* I4/mmm Rb2HgO2(001) on P-3m1 La2O3(0001): r²SCAN+rVV10 work of separation 0.25 J/m2, shortest nearest-neighbor distance across the interface 3.02 Å, interfacial dipole -0.67 eV
* Pm-3m RuAl(110) on R-3m As(0001): r²SCAN+rVV10 work of separation 2.01 J/m2, shortest nearest-neighbor distance across the interface 2.37 Å, work function of the film minus that of the substrate 0.40 eV
* Cmce Ga(001) on P4/nmm WO3(001): r²SCAN+rVV10 (remark: this method failed a lab check: work of separation) work of separation 0.86 J/m2
* YAg (110) deposited on Hf (10-10): r²SCAN+rVV10 work of separation 2.73 J/m2, shortest nearest-neighbor distance across the interface 2.76 Å, work function of the film minus that of the substrate -0.57 eV
* LiCl (100) deposited on KInTe2 (110): r²SCAN+rVV10 work of separation 0.189 J/m2, shortest nearest-neighbor distance across the interface 3.02 Å, interfacial dipole 0.250 eV
* TiW (110) [bcc (110)] deposited on Pd2Si (10-10): r²SCAN+rVV10 work of separation 4.25 J/m2, shortest nearest-neighbor distance across the interface 2.43 Å
* Cu (111) deposited on BiSe2 (100): r²SCAN+rVV10 (remark: this method failed a lab check: work of separation) work of separation 1.52 J/m2
* ZnTe (100) deposited on cubic CuI (100), fit 2: r²SCAN+rVV10 work of separation 1.20 J/m2, distance between the closest film and substrate atoms 2.51 Å, interfacial dipole -0.25 eV
* CrSBr (001) deposited on CaO (100): r²SCAN+rVV10 work of separation 0.310 J/m2, shortest nearest-neighbor distance across the interface 3.21 Å, interfacial dipole 0.749 eV
* SrMg2Bi2 (0001) deposited on hexagonal MoTe2 (0001): r²SCAN+rVV10 work of separation 0.391 J/m2, shortest nearest-neighbor distance across the interface 3.12 Å, interfacial dipole -0.398 eV
* CaZrO3 (001) deposited on GdScO3 (001): r²SCAN+rVV10 work of separation 3.25 J/m2, shortest nearest-neighbor distance across the interface 2.08 Å
* In (110) deposited on GdTaO4 (11-1): r²SCAN+rVV10 (remark: this method failed a lab check: work of separation) work of separation 0.444 J/m2